At the DFT-r2SCAN level, rhombohedral Zr₂Mo₂C₃ (R3m) shows a unit-cell volume (hexagonal axes) of 270.0 Å³ and a number of atoms in the cell of 21.

According to DFT-PBEsol, tetragonal Ti₈Ge (I4/mmm) has a conventional cell volume (18 atoms) of 290.5 Å³ and a volume per atom of 16.14 Å³.